First-principles data

- orthorhombic TiP2S6 [Fdd2], at 300 K: r2SCAN κ-weighted median phonon group velocity for transport along the most conductive direction 2.3 km s⁻¹, median heat-carrier lifetime in the most thermally conductive direction 16 ps
- orthorhombic IST [Immm], (100) surface, 8.6 Å film: LDA N(E) within ~0.2 eV of EF 0.287 states/eV per atom
- ZrSe2S [P21/m]: r2SCAN+rVV10 (remark: without LO-TO splitting) ω_max(Γ) 341 cm-1
- tetragonal Ba2AgAl4Si3 [P-4m2]: r2SCAN volume-normalized absorption cross section of a small nanosphere in water (400–700 nm) 13 μm²/μm³, volume-normalized absorption cross section of a small nanosphere in water (700–1350 nm) 5.1 μm²/μm³
- quadruple perovskite SmCu3Mn4O12 [Im-3]: r2SCAN+U zz component of the Sm electric-field-gradient tensor in its principal axis system 0.00 ×10²¹ V/m², zz component of the Cu electric-field-gradient tensor in its principal axis system -9.71 ×10²¹ V/m², asymmetry parameter η of the Cu EFG tensor 0.23, unsigned quadrupole coupling constant (QCC) of Cu 51.7 MHz, highest-frequency Cu NQR line 26.1 MHz, zz component of the Mn electric-field-gradient tensor in its principal axis system -1.10 ×10²¹ V/m²
- rhombohedral Ti2InN [R-3m]: PBEsol lowest Γ-point phonon frequency excluding acoustic modes (imaginary reported as negative) 105.3 cm-1, ab-plane electron-phonon resistivity at 300 K 50.04 uOhm cm, ρph(300 K) along c 46.18 uOhm cm, total EPC strength λ 1.123, electron mean free path at 300 K 4.867 nm
- orthorhombic Ca4NiSn8 [Pmm2]: r2SCAN resistivity × MFP, worst axis 38.9 ×10⁻¹⁶ Ω m²
- tetragonal LaIrGeN [P4/nmm]: r2SCAN minimum Ge–N interatomic distance 1.88 Å, minimum La–N interatomic distance 2.35 Å, minimum Ir–Ge interatomic distance 2.42 Å
- orthorhombic Cs3IrO4 [Pnma]: r2SCAN theoretical density 5.64 g/cm³, E_hull (compound itself excluded from the hull) 136 meV/atom, crystal binding energy relative to isolated atoms 3.80 eV/atom
- tetragonal La3Nb2N5Se2 [I4/mmm]: r2SCAN E_f -1.7 eV/atom
- monoclinic CsC6HO4Cl2·2H2O [P21/c]: r2SCAN+rVV10 formation energy relative to the convex hull 233 meV/atom, crystal binding energy relative to isolated atoms 4.75 eV/atom, theoretical density 2.55 g/cm³
- tetragonal La2MgPd3P4 [P-4m2]: r2SCAN free-carrier plasma frequency 2.83 eV, rms Fermi velocity ⟨v_F²⟩^(1/2) 4.24 ×10⁵ m/s, resistivity–mean free path product (ρλ) 28.9 ×10⁻¹⁶ Ω m², plasma frequency along the direction where it is lowest 2.22 eV, maximum plasma energy ħω_p 3.09 eV, resistivity × MFP along the best axis 25.0 ×10⁻¹⁶ Ω m²